DFT results

crystal & symmetry & theory & result \\
\hline
Ga3AlAs2Sb2 & #25 & TM & unit-cell volume 203.9 Å³; number of atoms in the cell 8 \\
TiW3Al2C2 & #156 & r2SCAN & unit cell volume 105.8 Å³; number of atoms in the cell 8 \\
PrRhI & P-3m1 & r2SCAN+D4 & conventional cell volume (Z = 2) 187.3 Å³ \\
CmHf6TaO16 & P1 & r2SCAN & volume of the unit cell (24 atoms) 288.7 Å³ \\